Q: What does r²SCAN give for the (102) surface of MgZn3Se4 (I-42m)?
A: The surface energy is 0.4 J/m².

Task: estimate the PET-OMat-S (machine-learned potential) result for CoNiPt₂ (Pmmm) (1/1 SL).
Answer: bulk modulus 189 GPa

Q: What does r²SCAN give for Y₄CuAl (C2/c)?
A: The states at the Fermi level per eV per atom of its element (Y 4d) is 0.96, the states at the Fermi level per eV per atom of its element (Cu 3d) is 0.083 and the states at the Fermi level per eV per atom of its element (Al 3p) is 0.45.

Task: estimate the HSE06 result for C6H4CuN4O2 (P212121).
Answer: theoretical least direct gap 3.06 eV

Task: estimate the r²SCAN result for Ba₂Cu₂Te (R3̄m).
Answer: net magnetic moment 0.0 μB per atom

Q: What does r²SCAN give for TmVO4 (I41/amd)?
A: The mean Bader basin volume (Tm) is 11.8 Å³, the mean Bader basin volume (V) is 7.4 Å³ and the mean Bader basin volume (O) is 14.4 Å³.

Task: estimate the r²SCAN result for SrMg₄Ga₄ (P4₂/nmc).
Answer: states at the Fermi level 0.31 per eV per atom

Q: What does r2SCAN+rVV10 give for the random-alloy phase of As₁.₈Sb₀.₂Te₃ (R3̄m)?
A: The formation energy is 0.0 eV per atom.

Q: What does optB86b-vdW give for Zn₂SnO₄ (zinc orthostannate) (Pbam)?
A: The theoretical band gap is 1.4 eV.

Q: What does r2SCAN+U+rVV10 give for CsTlFe₂Cl₆ (C2/c)?
A: The theoretical band gap is 2.9 eV.

Task: estimate the r²SCAN result for ZnGaON (Pmc2₁) (at 600 kelvin).
Answer: median free path (heat carriers) 82 nm, median speed (heat carriers) 3.1 km/s and median lifetime (heat carriers) 25 ps

Task: estimate the PBEsol result for Ca5PdCu4 (P4/mmm).
Answer: lowest optical phonon at the zone centre (negative if imaginary) 42.89 cm⁻¹

Task: estimate the B3LYP result for Hg₃AlSn₂F₉ (C2/m).
Answer: net magnetic moment 0.0 μB per atom

Q: What does r²SCAN give for ScPd₂In₂ (P3̄m1)?
A: The net magnetic moment is 0.0 μB per atom.

Task: estimate the r2SCAN+U+rVV10 result for BaCu2MnCl8 (C2/m).
Answer: net magnetic moment 0.2 μB per atom

Task: estimate the r²SCAN result for YZn11Si (C2/m).
Answer: resistivity times mean free path along worst axis 19.7 ×10⁻¹⁶ Ω m²

Q: What does r2SCAN with HSE06 band edges give for nitrogen on the oxygen site (NO) in double perovskite Ba₂ZnMoO₆?
A: The emission width at 300 K (electron capture at charge 0) is 0.71 eV.

Q: What does RPA+ on r2SCAN's orbitals give for Si migration by the vacancy mechanism in AlN (wurtzite, on Al's site, paired with a vacancy of Al, charge -2) (remark: this method missed its lab check)?
A: The migration barrier (within the (0 0 1) plane) is 3.27 eV.

Task: estimate the HSE06 result for holes in ErAgPb (P-62m).
Answer: Seebeck coefficient at 600 K (doping 1e+18 per cm³) -12 μV/K, Seebeck coefficient at 600 K (doping 1e+19 per cm³) -12 μV/K, Seebeck coefficient at 600 K (doping 1e+20 per cm³) -8 μV/K and Seebeck coefficient at 600 K (doping 1e+21 per cm³) 44 μV/K

Task: estimate the HSE06 result for InGaTe₃ (Cc).
Answer: theoretical band gap 1.4 eV

Task: estimate the HSE06 result for BiCdBr (Cm).
Answer: theoretical least direct gap 1.30 eV, theoretical band gap with spin-orbit coupling 0.40 eV and theoretical least direct gap with spin-orbit coupling 0.58 eV

Task: estimate the r²SCAN result for In substituting for Fe in Rb2FeSe2O6 (R-3m) (1 in 4).
Answer: lattice constant a 5.645 Å, lattice constant c 19.48 Å, mean distance from the doped site to its 6 nearest neighbours 2.196 Å and change in volume per atom 1.639 %

Task: estimate the r²SCAN result for Ba₂Sr₃Ca₂ (C2/m).
Answer: elastic constant (C44) 12.6 GPa, elastic constant (C55) 9.0 GPa, elastic constant (C66) 12.7 GPa, elastic constant (C15) 4.9 GPa, elastic constant (C25) -0.7 GPa and elastic constant (C35) -4.6 GPa

Q: What does PBEsol give for AuInSb(112̄0) surface (P3m1) (slab thickness = 12.2 Å)?
A: The surface energy is 0.7 J/m².